1. MnFe2PtNi4 [P4/mmm]: LDA mL (most magnetic element) 0.015 μB, Poisson's ratio (Voigt–Reuss–Hill average) 0.286, longitudinal wave speed cL in a polycrystal 5.613 km s⁻¹, S-wave velocity of the polycrystalline material 3.075 km s⁻¹, elastic Debye temperature θD 459.3 K